Simulation summary

1. SrAgVTe3 (P21/m): r2SCAN+rVV10 unit-cell volume (Z = 2) 328.3 Å³
2. CoRu2Ir (P-6m2, #187): MACE-MPA-0 (machine-learned potential) unit-cell volume (4 atoms) 53.63 Å³
3. TiCu3 (Pmmn, #59): PBEsol volume of the unit cell 99.34 Å³, number of atoms in the cell 8
4. ordered Be3Cd0.5Hg0.5S4 (F-43m, #216): PBEsol volume of the conventional unit cell (64 atoms) 1070 Å³, volume per atom 16.72 Å³
5. PdNiFe2 (P4/mmm, #123): r2SCAN unit cell volume 49.88 Å³, number of formula units Z 1, volume per atom 12.47 Å³
6. Cd5Ba (P6/mmm, #191): HSEsol+SOC unit cell volume (Z = 1) 153.1 Å³
7. YTl4Cl7 (C2/m, #12): r2SCAN+rVV10 volume of the unit cell (Z = 2) 726.0 Å³, volume per atom 30.25 Å³
8. In4AuNi6Pd (Pmm2, #25): PET-OMat-S (machine-learned potential) unit cell volume 202.8 Å³, number of atoms in the cell 12
9. Ni2Cu3K2F15 (R-3m, #166): r2SCAN+U cell volume (hexagonal axes) 856.0 Å³, number of atoms in the cell 66
10. Re2W3ScB4 (P4_2/mmc, #131): r2SCAN unit-cell volume 230.6 Å³, number of atoms in the cell 20
11. Sc9CsTe12 (P-31m, #162): r2SCAN+rVV10 unit cell volume (Z = 1) 724.2 Å³, volume per atom 32.92 Å³
12. 1T-RhTe2: LDA conventional cell volume (Z = 1) 69.13 Å³, volume per atom 23.04 Å³